DFT-r2SCAN predicts that ZrAuIn2 in P4/mmm has a σ_abs/V for a small spherical nanoparticle in water at λ = 400–700 nm of 11 μm²/μm³ and a σ_abs/V for a small spherical nanoparticle in water at λ = 700–1350 nm of 5.9 μm²/μm³.
DFT-r2SCAN predicts that Y2In2Al in C2/m has a principal component of the electric field gradient at the aluminum site of 0.99 ×10²¹ V/m², an asymmetry parameter of the electric field gradient at Al of 0.40, an abs(CQ) for Al of 3.51 MHz and a highest-frequency Al NQR line of 1.02 MHz.
r²SCAN+rVV10 gives P4_12_12 SiO2(101) on a P3_121 AlAsO4(0001) substrate an interfacial work of separation of 2.53 J m⁻², a shortest film–substrate distance of 1.67 angstrom and an interface dipole of 2.61 eV.
r²SCAN+rVV10 predicts that Ti2CO2 in Pmmn has a net magnetization of 0.00 μB/atom.
DFT-r2SCAN predicts that YRhGe in Cmcm has a principal component of the electric field gradient at the yttrium site of -1.05 ×10²¹ V/m², an asymmetry parameter of the electric field gradient at Y of 0.20, a principal component of the electric field gradient at the rhodium site of -4.71 ×10²¹ V/m², an asymmetry parameter of the electric field gradient at Rh of 0.18, a principal component of the electric field gradient at the germanium site of 4.44 ×10²¹ V/m² and an asymmetry parameter of the electric field gradient at Ge of 0.67.
r²SCAN+rVV10 with HSE06 band edges gives the 2D heterostructure SnSe2/MoS2 (remark: this method failed a lab check: barrier for holes) a VBO (MoS2 − SnSe2) of 0.271 eV.
DFT-r2SCAN predicts that Y3Ru2Ge4 in C2/m has an interband part of Im ε(ω) at a photon energy of 3 eV of 13 and an interband part of Im ε(ω) at a photon energy of 5 eV of 9.1.
the study of a defect (r²SCAN+rVV10, along one configuration coordinate) predicts that Sn on Se's site in β-InSe in P63/mmc has a full width at half height of the defect luminescence band at 300 K of 0.30 eV and a HR factor of the defect of 24.9.
r²SCAN+rVV10 gives P6_3/mmc TaS2(0001) on a Fm-3m LiI(110) substrate, fit 3 (remark: this method failed a lab check: work of separation) an interfacial work of separation of 0.207 J m⁻².
r²SCAN+rVV10 gives a-Si0.256C0.744:H (14 at.% H, ρ = 2.324 g/cm³) (remark: a learned potential made the glass; this method failed its lab check; its conductivities tend to be low) a thermal conductivity (Allen-Feldman, 300 K) of 1.03 W m-1 K-1 and an α(300 K) of 0.555 mm²/s.
DFT-PBEsol predicts that Mg3BN3 in P63/m (at 6 GPa) (remark: without LO-TO splitting) has a highest phonon wavenumber at q = 0 (without LO–TO splitting) of 1043 cm⁻¹.
DFT-PBEsol gives ordered SrCdSi0.5Ge0.5 in P4mm (lattice parameters set to Sr2Mg2SiGe values) a lowest zone-centre optic mode frequency (negative when imaginary) of 83.49 cm⁻¹.
r²SCAN+rVV10 predicts that GeBi2Te4 in R3m (remark: doubtful) has an electron effective mass of 0.19 m_e.
r²SCAN + spin-orbit coupling predicts that electrons in Ba3Ge6O12N2 in P-3 has a Seebeck coefficient S at T = 300 K and doping concentration 1e+18 cm⁻³ of -380 μV K⁻¹, a Seebeck coefficient S at T = 300 K and doping concentration 1e+19 cm⁻³ of -192 μV K⁻¹ and a Seebeck coefficient S at T = 300 K and doping concentration 1e+20 cm⁻³ of -58 μV K⁻¹.
r²SCAN+rVV10 with HSE06 band edges predicts that Sb on the Bi site (Sb_Bi) in BiSbTe3 in P2/m (Δμ at the growth limit of lowest defect ΔHf) has a formation energy in the 0 charge state with the Fermi level at the valence band maximum of 0.01 eV.
r²SCAN+rVV10 gives CuInHfS3 (010) in Cmcm an E_surf of 0.32 J m⁻².
r²SCAN with HSE06 band edges predicts that Al on Mg's site in MgIn2S4 in Fd-3m has a donor level (0/+) above Ev of 2.70 eV and a donor level (0/+) below Ec of 0.05 eV.
r²SCAN + spin-orbit coupling predicts that electrons in P2S7 in P-1 has a Seebeck coefficient S at T = 300 K and doping concentration 1e+18 cm⁻³ of -576 μV K⁻¹, a Seebeck coefficient S at T = 300 K and doping concentration 1e+19 cm⁻³ of -378 μV K⁻¹, a Seebeck coefficient S at T = 300 K and doping concentration 1e+20 cm⁻³ of -185 μV K⁻¹ and a Seebeck coefficient S at T = 300 K and doping concentration 1e+21 cm⁻³ of -64 μV K⁻¹.
DFT-r2SCAN predicts that Zr2TiPd3 in Imma has an electronic density of states at the Fermi level N(EF) of 0.80 per eV per atom.
r²SCAN+rVV10 with HSE06 band edges predicts that a P-3m1 Nd2O3(0001)/P6_3/mmc MoSe2(0001) heterostructure (remark: 4f levels left out) has a VBO (Nd2O3 − MoSe2) of -1.39 eV and a CBO (Nd2O3 − MoSe2) of 2.48 eV.
DFT-r2SCAN gives CaPd4CuGa2 in R-3m a shortest Pd–Cu bond length of 2.47 angstrom, a shortest Pd–Ga bond length of 2.56 angstrom and a shortest Ca–Pd bond length of 3.02 angstrom.
rVV10 gives Br incorporated on the Se sublattice (Br_Se) (site 2 of 3) in ordered PtSe1.2Te0.8 in P-1 (1 out of 12) a substitutional energy of 0.15 eV.
Measurements on unstrained SiC (4H, P63mc) find a band gap of 3.26 eV (indirect). DD-r²SCANH predicts that 10H-SiC in P3m1 (under biaxial strain of -0.5% in the (10-10) plane) has a calculated energy gap of 3.24 eV.
r²SCAN+rVV10 predicts that NaYP2Se6 in P-1 has an Y 4d orbital occupancy per atom of 1.7, a P 3p orbital occupancy per atom of 3.0, a Se 4p orbital occupancy per atom of 4.5 and a centroid of the occupied Se 4p PDOS (E_VBM = 0) of -2.24 eV.